Calculated properties

With r²SCAN, we obtain for Ag9In4 with 7/36 of the Ag sublattice occupied by Ni and 3/16 of the In sublattice by Al (remark: it fails the test of stability) a volume change on forming from the elements of -6.24 %, a heat of formation of -0.0592 eV/atom and an energy above competing phases of 0.086 eV/atom. Calculations on NiGa with 2/10 of the Ga sublattice occupied by Pb with r²SCAN (remark: it fails the test of stability) yield a volume change on forming from the elements of -16.11 %, a heat of formation of -0.1552 eV/atom and an energy above competing phases of 0.1917 eV/atom. With r²SCAN, we obtain for Cu4Al(s) a volume change on forming from the elements of -1.20 %, a heat of formation of -60.0 kJ/mol, an energy above competing phases of 18.0 kJ/mol, a Young's modulus of 146 GPa, a bulk modulus of 145 GPa and a shear modulus of 55 GPa. Calculations on Pd2In3 with 2/12 of the In sublattice occupied by Sb with r²SCAN yield a volume change on forming from the elements of -8.55 %, a heat of formation of -0.4939 eV/atom and an energy above competing phases of 0.0377 eV/atom. Calculations on Au10In3 with 1/6 of the In sublattice occupied by Sb with r²SCAN yield a volume change on forming from the elements of -6.62 %, a heat of formation of -0.0937 eV/atom and an energy above competing phases of 0.020 eV/atom. Calculations on Ni3Ga7 with 3/14 of the Ga sublattice occupied by Zn with r²SCAN (remark: it fails the test of stability) yield a volume change on forming from the elements of -8.25 %, a heat of formation of -0.241 eV/atom and an energy above competing phases of 0.079 eV/atom. With r²SCAN, we obtain for Cu3Sn with 3/30 of the Cu sublattice occupied by Ag and 5/10 of the Sn sublattice by Ga a volume change on forming from the elements of -8.64 %, a heat of formation of -0.0183 eV/atom and an energy above competing phases of 0.0424 eV/atom. With r²SCAN, we obtain for CuAl2 with Zn on 4 of 8 Cu sites and Sb on 2 of 16 Al sites (remark: it fails the test of stability) a volume change on forming from the elements of -0.573 %, a heat of formation of 0.0263 eV/atom and an energy above competing phases of 0.16 eV/atom. Calculations on Cu9Al4 with Ag on 7 of 36 Cu sites and Sb on 5 of 16 Al sites with r²SCAN (remark: it fails the test of stability) yield a volume change on forming from the elements of -5.96 %, a heat of formation of -0.0501 eV/atom and an energy above competing phases of 0.11 eV/atom. Calculations on NiIn with 6/12 of the Ni sublattice occupied by Fe and 6/12 of the In sublattice by Al with r²SCAN (remark: it fails the test of stability) yield a volume change on forming from the elements of 0.37 %, a heat of formation of -0.1438 eV/atom and an energy above competing phases of 0.1944 eV/atom. With r²SCAN, we obtain for Ag2Ga with Pb on 1 of 9 Ga sites a volume change on forming from the elements of -5.81 %, a heat of formation of 0.0172 eV/atom and an energy above competing phases of 0.027 eV/atom. With r²SCAN, we obtain for PdSn4 with 8/16 of the Sn sublattice occupied by Bi (remark: it fails the test of stability) a volume change on forming from the elements of -8.80 %, a heat of formation of -0.1602 eV/atom and an energy above competing phases of 0.0914 eV/atom. Calculations on AuSn2 with 8/16 of the Sn sublattice occupied by Pb with r²SCAN yield a volume change on forming from the elements of 3.99 %, a heat of formation of -0.0950 eV/atom and an energy above competing phases of 0.033 eV/atom. With r²SCAN, we obtain for Cu9In4 with 18/36 of the Cu sublattice occupied by Ag and 8/16 of the In sublattice by Zn (remark: it fails the test of stability) a volume change on forming from the elements of -3.42 %, a heat of formation of -0.00943 eV/atom and an energy above competing phases of 0.052 eV/atom. Calculations on PdSn with r²SCAN yield a volume change on forming from the elements of -8.48 %, a heat of formation of -110.94 kJ/mol and an energy above competing phases of -14.68 kJ/mol. With r²SCAN, we obtain for Fe3Sn(s) a volume change on forming from the elements of -9.97 %, a heat of formation of 12.68 kJ/mol, an energy above competing phases of 12.68 kJ/mol, a Young's modulus of 139.000 GPa, a bulk modulus of 117.9 GPa and a shear modulus of 53.3 GPa.